Simulation summary

r2SCAN run on Cd2Rh5La15 [R3m] finished: n(Cd 4d) per atom summed over filled states = 9.9, occupied Cd 4d band centre relative to EF = -8.73 eV
r2SCAN run on GaNb2C [R-3m] finished: n(Nb 4d) per atom summed over filled states = 4.1, occupied Nb 4d band centre relative to EF = -3.39 eV, n(Ga 4s) per atom summed over filled states = 1.1, occupied Ga 4s band centre relative to EF = -6.66 eV, n(Ga 4p) per atom summed over filled states = 2.1, occupied Ga 4p band centre relative to EF = -3.13 eV
r²SCAN+rVV10 run on ThY2Rb3S6 [C2/m] finished: n(Rb 4p) per atom summed over filled states = 6.0, occupied Rb 4p band centre relative to EF = -12.93 eV, n(Y 4d) per atom summed over filled states = 1.8, n(Th 6d) per atom summed over filled states = 2.4, n(Th 5f) per atom summed over filled states = 0.6, occupied Th 5f band centre relative to EF = -3.84 eV
r²SCAN+rVV10 run on Y6Sb3As2Se [C2/m] finished: n(Y 4d) per atom summed over filled states = 2.0, n(Sb 5s) per atom summed over filled states = 1.5, occupied Sb 5s band centre relative to EF = -9.54 eV, n(Sb 5p) per atom summed over filled states = 3.9, occupied Sb 5p band centre relative to EF = -2.61 eV, n(As 4s) per atom summed over filled states = 1.5
r2SCAN run on Nb2Ni2Pd [P4/mbm] finished: n(Nb 4d) per atom summed over filled states = 4.3, occupied Nb 4d band centre relative to EF = -2.83 eV, n(Ni 3d) per atom summed over filled states = 8.7, occupied Ni 3d band centre relative to EF = -2.79 eV, n(Pd 4d) per atom summed over filled states = 9.2, occupied Pd 4d band centre relative to EF = -3.67 eV
r2SCAN run on Sn2InPd3 [Cmcm] finished: n(Pd 4d) per atom summed over filled states = 9.3, occupied Pd 4d band centre relative to EF = -3.46 eV, n(In 5s) per atom summed over filled states = 1.3, occupied In 5s band centre relative to EF = -5.44 eV, n(In 5p) per atom summed over filled states = 1.8, occupied In 5p band centre relative to EF = -3.19 eV
r2SCAN run on PtRu4Y5 [P4/mmm] finished: n(Y 4d) per atom summed over filled states = 2.0, occupied Y 4d band centre relative to EF = -1.93 eV, n(Ru 4d) per atom summed over filled states = 7.5, occupied Ru 4d band centre relative to EF = -1.44 eV, n(Pt 5d) per atom summed over filled states = 9.0, occupied Pt 5d band centre relative to EF = -3.29 eV
r2SCAN run on YPd15Sb4 [P4/mmm] finished: n(Y 4d) per atom summed over filled states = 2.0, occupied Y 4d band centre relative to EF = -3.09 eV, n(Pd 4d) per atom summed over filled states = 9.4, occupied Pd 4d band centre relative to EF = -3.08 eV, n(Sb 5s) per atom summed over filled states = 1.6, occupied Sb 5s band centre relative to EF = -10.12 eV
r2SCAN run on Al3Rh2Ba3 [Pnma] finished: n(Ba 5p) per atom summed over filled states = 5.9, occupied Ba 5p band centre relative to EF = -13.92 eV, n(Rh 4d) per atom summed over filled states = 8.7, occupied Rh 4d band centre relative to EF = -2.33 eV, n(Al 3p) per atom summed over filled states = 2.4, occupied Al 3p band centre relative to EF = -2.01 eV
r2SCAN run on BaSrSn4 [F-43m] finished: n(Ba 5p) per atom summed over filled states = 6.0, occupied Ba 5p band centre relative to EF = -14.35 eV, n(Sn 5s) per atom summed over filled states = 1.7, occupied Sn 5s band centre relative to EF = -6.80 eV, n(Sn 5p) per atom summed over filled states = 2.9, occupied Sn 5p band centre relative to EF = -2.65 eV
r²SCAN+rVV10 run on PaLiKTe3 [Cmcm] finished: n(K 3p) per atom summed over filled states = 6.0, mean energy of the filled potassium 3p states measured from the valence band edge = -14.44 eV, n(Pa 6d) per atom summed over filled states = 2.5, n(Pa 5f) per atom summed over filled states = 1.8, mean energy of the filled protactinium 5f states measured from the valence band edge = -0.70 eV, n(Te 5s) per atom summed over filled states = 1.7
r²SCAN+rVV10 run on C20H32O2Si4 [P-1] finished: n(O 2p) per atom summed over filled states = 5.1, mean energy of the filled oxygen 2p states measured from the valence band edge = -3.47 eV
r²SCAN+rVV10 run on C12H10Eu2O16 [P-1] finished: n(C 2p) per atom summed over filled states = 2.3, mean energy of the filled carbon 2p states measured from the valence band edge = -5.30 eV, n(O 2p) per atom summed over filled states = 4.7, mean energy of the filled oxygen 2p states measured from the valence band edge = -3.34 eV
r2SCAN run on Mo2W4NbTa [P-4m2] finished: n(Ta 5d) per atom summed over filled states = 4.0, occupied Ta 5d band centre relative to EF = -2.49 eV, n(Nb 4d) per atom summed over filled states = 4.2, occupied Nb 4d band centre relative to EF = -2.47 eV, n(W 5d) per atom summed over filled states = 4.9, occupied W 5d band centre relative to EF = -2.59 eV
r²SCAN+rVV10 run on RaCm2Si2S8 [Cc] finished: per-atom curium 6d orbital population (occupied states) = 1.8, per-atom curium 5f orbital population (occupied states) = 7.1, mean energy of filled Cm 5f states referenced to the top of the valence band = -2.48 eV, n(Si 3p) per atom summed over filled states = 2.2, n(S 3p) per atom summed over filled states = 4.7, mean energy of the filled sulfur 3p states measured from the valence band edge = -2.16 eV
r2SCAN run on TaRuRhZn [F-43m] finished: n(Ta 5d) per atom summed over filled states = 3.8, occupied Ta 5d band centre relative to EF = -3.61 eV, n(Ru 4d) per atom summed over filled states = 7.6, occupied Ru 4d band centre relative to EF = -2.86 eV, n(Rh 4d) per atom summed over filled states = 8.3, occupied Rh 4d band centre relative to EF = -3.58 eV
r2SCAN run on Bi4Pt4Hf3 [I-42m] finished: n(Hf 5d) per atom summed over filled states = 2.9, mean energy of the filled hafnium 5d states measured from the valence band edge = -2.70 eV, n(Pt 5d) per atom summed over filled states = 8.9, mean energy of the filled platinum 5d states measured from the valence band edge = -3.88 eV, n(Bi 6s) per atom summed over filled states = 1.7, mean energy of the filled bismuth 6s states measured from the valence band edge = -11.36 eV
r2SCAN run on Ru3V2 [I4/mmm] finished: n(V 3d) per atom summed over filled states = 3.8, occupied V 3d band centre relative to EF = -3.00 eV, n(Ru 4d) per atom summed over filled states = 7.3, occupied Ru 4d band centre relative to EF = -3.28 eV
r2SCAN run on In2Pt3NiLa2 [P3m1] finished: n(Pt 5d) per atom summed over filled states = 9.0, occupied Pt 5d band centre relative to EF = -3.26 eV, n(In 5s) per atom summed over filled states = 1.2, occupied In 5s band centre relative to EF = -6.32 eV, n(In 5p) per atom summed over filled states = 2.1, occupied In 5p band centre relative to EF = -3.18 eV
r²SCAN+rVV10 run on C10H10BrO5P [P-1] finished: n(O 2p) per atom summed over filled states = 4.8, mean energy of the filled oxygen 2p states measured from the valence band edge = -4.42 eV, n(Br 4p) per atom summed over filled states = 5.0, mean energy of the filled bromine 4p states measured from the valence band edge = -2.27 eV
r²SCAN+rVV10 run on ZrLa3Cs3Se8 [R-3m] finished: n(Se 4p) per atom summed over filled states = 4.8, mean energy of the filled selenium 4p states measured from the valence band edge = -1.28 eV
r2SCAN run on Sn2Fe2Sr [Pmmn] finished: n(Fe 3d) per atom summed over filled states = 6.7, occupied Fe 3d band centre relative to EF = -2.90 eV, n(Sn 5s) per atom summed over filled states = 1.6, occupied Sn 5s band centre relative to EF = -7.63 eV, n(Sn 5p) per atom summed over filled states = 3.5, occupied Sn 5p band centre relative to EF = -2.50 eV
r²SCAN+U run on Co2Fe3Cr(PO4)6 [R3] finished: n(Co 3d) per atom summed over filled states = 7.1, mean energy of the filled cobalt 3d states measured from the valence band edge = -2.63 eV, n(Fe 3d) per atom summed over filled states = 5.6, mean energy of the filled iron 3d states measured from the valence band edge = -5.68 eV, n(Cr 3d) per atom summed over filled states = 3.9, mean energy of the filled chromium 3d states measured from the valence band edge = -3.67 eV
r2SCAN run on wurtz-stannite CdAg2GeS4 finished: n(Ge 4p) per atom summed over filled states = 2.2, n(S 3p) per atom summed over filled states = 4.8, mean energy of the filled sulfur 3p states measured from the valence band edge = -3.07 eV
r2SCAN run on Sr6Ag5Sn [Cmmm] finished: n(Ag 4d) per atom summed over filled states = 9.9, occupied Ag 4d band centre relative to EF = -4.84 eV, n(Sn 5s) per atom summed over filled states = 1.7, occupied Sn 5s band centre relative to EF = -6.90 eV, n(Sn 5p) per atom summed over filled states = 4.2, occupied Sn 5p band centre relative to EF = -1.29 eV
r2SCAN run on GaAgMg2 [P4/mmm] finished: n(Ag 4d) per atom summed over filled states = 9.9, occupied Ag 4d band centre relative to EF = -5.51 eV, n(Ga 4s) per atom summed over filled states = 1.6, occupied Ga 4s band centre relative to EF = -6.10 eV, n(Ga 4p) per atom summed over filled states = 3.0, occupied Ga 4p band centre relative to EF = -2.96 eV
r²SCAN+rVV10 run on C8H15NO2 [P-1] finished: n(C 2p) per atom summed over filled states = 2.9, mean energy of the filled carbon 2p states measured from the valence band edge = -4.30 eV, n(H 1s) per atom summed over filled states = 0.7, mean energy of the filled hydrogen 1s states measured from the valence band edge = -4.84 eV, n(O 2p) per atom summed over filled states = 4.7, mean energy of the filled oxygen 2p states measured from the valence band edge = -2.36 eV
r2SCAN run on AlCsSi3O8 [P-1] finished: n(Cs 5p) per atom summed over filled states = 5.9, mean energy of the filled cesium 5p states measured from the valence band edge = -5.56 eV, n(Al 3p) per atom summed over filled states = 0.7, mean energy of the filled aluminum 3p states measured from the valence band edge = -3.40 eV, n(Si 3p) per atom summed over filled states = 0.9, mean energy of the filled silicon 3p states measured from the valence band edge = -4.52 eV
r²SCAN+U run on UKRb2O4 [C2/m] finished: n(Rb 4p) per atom summed over filled states = 5.9, mean energy of the filled rubidium 4p states measured from the valence band edge = -11.42 eV, n(K 3p) per atom summed over filled states = 5.9, mean energy of the filled potassium 3p states measured from the valence band edge = -13.42 eV, n(U 6d) per atom summed over filled states = 1.6, mean energy of the filled uranium 6d states measured from the valence band edge = -3.57 eV
r²SCAN+U run on TiNiFrOF5 [Imma] finished: n(F 2p) per atom summed over filled states = 5.7, mean energy of the filled fluorine 2p states measured from the valence band edge = -3.31 eV
r2SCAN run on K2PbTeO6 [R3] finished: n(Te 5s) per atom summed over filled states = 0.8, mean energy of the filled tellurium 5s states measured from the valence band edge = -8.89 eV, n(Te 5p) per atom summed over filled states = 1.3, mean energy of the filled tellurium 5p states measured from the valence band edge = -4.48 eV, n(O 2p) per atom summed over filled states = 5.0, mean energy of the filled oxygen 2p states measured from the valence band edge = -1.72 eV
r²SCAN+rVV10 run on InTe [P6_3/mmc] finished: n(In 5s) per atom summed over filled states = 1.5, occupied In 5s band centre relative to EF = -4.67 eV, n(In 5p) per atom summed over filled states = 1.5, n(Te 5s) per atom summed over filled states = 1.7, occupied Te 5s band centre relative to EF = -11.59 eV, n(Te 5p) per atom summed over filled states = 4.2